Computed values

rhombohedral Ti3Mn3S8 (space group #166) / r²SCAN / plasma frequency 1.32 eV / root-mean-square Fermi velocity 2.03 ×10⁵ m/s / ρ0 × λ 61.6 ×10⁻¹⁶ Ω m² / smallest intraband plasma frequency 0.42 eV / largest intraband plasma frequency 1.58 eV / figure of merit ρλ along the optimal transport axis 42.8 ×10⁻¹⁶ Ω m²
monoclinic Mo3Si4Ge2 (space group #5) / r²SCAN / mean distance between the molybdenum site and the 10 closest atoms 2.653 Å
monoclinic MnNaGe2O6 (space group #15) / r²SCAN+SOC / μ_orb of Mn (spins ∥ [0.26 0 1]) -0.027 μB
SrAl2Si2O8 (space group P-3c1) / r²SCAN+SOC / VB spin splitting 0.00 meV / valence-band spin-splitting constant 0.00 eV Å / spin splitting ΔCB 0.00 meV / conduction-band spin-splitting coefficient α 0.00 eV Å
tetragonal ZrY4N5 (space group #87) / r²SCAN / square root of the per-axis mean-square displacement (MSD) of Y at 298 K 0.055 Å / square root of the per-axis mean-square displacement (MSD) of Zr at 298 K 0.065 Å / square root of the per-axis mean-square displacement (MSD) of N at 298 K 0.068 Å
rhombohedral AlNi12O26 (space group #148) / r²SCAN / bulk modulus B0 70 GPa
monoclinic TiBa2O4 (space group #14), Ti_i center / HSE06 / zero-phonon line for electron capture in charge state +4 3.51 eV / Franck-Condon shift dFC for capture of an electron by a center of charge +4 1.10 eV / average phonon energy for electron capture in charge state +4 70 meV / Huang–Rhys factor S (lower bound, electron capture, q = +4) 15.7 / classical CC-diagram barrier to nonradiative electron trapping by a defect of charge +4 1.32 eV / peak photon energy emitted if electron capture by the +4 charge state is radiative 2.41 eV
cubic Ir2Ti4O (space group #227) / r²SCAN / total spin magnetic moment with spin-orbit coupling 0.54 μB per formula unit
Au3SbSe4 (space group P21/m) / r²SCAN+rVV10 / D_calc 8.92 g/cm3 / decomposition energy (negative if stable) 99 meV per atom / cohesive energy per atom 3.18 eV atom⁻¹
Ga3Al2P3Sb2 (space group R3m) / AM05 / density of states within about 0.2 eV of the Fermi energy 0.029 states/eV per atom
Y3Ni3Zn8 (space group Immm) / r²SCAN / average Bader volume per Y atom 15.6 Å³ / average Bader volume per Ni atom 15.5 Å³ / average Bader volume per Zn atom 17.2 Å³
rhombohedral CaMgO2 (space group #160), at 4 GPa / r²SCAN-L / theoretical min. direct gap 3.760 eV
Hg3SeS2 (space group C2) / r²SCAN / bulk modulus B0 16 GPa
tetragonal Ti5Te4(100)/cubic ScNiSb(110) junction / r²SCAN+rVV10 (remark: this method failed a lab check: work of separation) / work of separation 1.23 J m⁻²
orthorhombic Zn6PtRh5 (space group #65) / r²SCAN / bulk resistivity times mean free path along the axis where the product is largest 9.82 ×10⁻¹⁶ Ω m²
orthorhombic InZn3Ca (space group #67) / r²SCAN / In NQCC (absolute value) 101 MHz / highest In NQR frequency 16.5 MHz
orthorhombic Ru3Y2Si5 (space group #72) / r²SCAN / Y-4d N(EF) per eV per Y atom 0.15 / Ru-4d N(EF) per eV per Ru atom 0.21 / Si-3p N(EF) per eV per Si atom 0.091
K2MoOCl5 (space group Pnma) / r²SCAN+U+rVV10 and HSE06 / high-frequency relative permittivity 2.96 / vibrational part of the static dielectric constant 3.76 / refraction index 1.72 / birefringence 0.043 / normal-incidence reflectance below the band gap 0.070 / clamped-ion polarisability 20.7 Å³ per formula unit
monoclinic TbS2 (space group #14), neutral V_S center, lattice site 4e, (x, y, z) = (0.5, 0.66, 0.39), at the S-rich chemical potential / r²SCAN / formation energy before relaxation 1.13 eV / ΔM_tot (excluding 4f moments) 0.0 μB
orthorhombic CsNa3P4O12·4H2O (space group #44) / r²SCAN / 2p-projected electron count per O site in the occupied bands 5.0 / band center ε_2p − E_VBM of occupied O states -2.49 eV
monoclinic TlK3Br6 (space group #14) / r²SCAN / r²SCAN bandgap excluding SOC 2.22 eV
rhombohedral Sn2SrAs2 (space group #166) / HSE06+SOC / Seebeck coefficient along a at zero doping and T = 300 K -165 μV K⁻¹ / Seebeck coefficient along a at zero doping and T = 600 K -132 μV K⁻¹ / Seebeck coefficient along a at zero doping and T = 900 K -104 μV K⁻¹ / intrinsic Seebeck coefficient along the c axis at 300 K 73 μV K⁻¹ / intrinsic Seebeck coefficient along the c axis at 600 K 30 μV K⁻¹ / intrinsic Seebeck coefficient along the c axis at 900 K 23 μV K⁻¹
trigonal InBiCaBr6 (space group #163) / r²SCAN+rVV10 / VB1–VB2 splitting 0.12 eV
GaN–Ge2Sm2O7 interface / dielectric-dependent PBE0 (remark: a learned potential made the glass; 4f levels left out) / theoretical Eg (insulator) 5.785 eV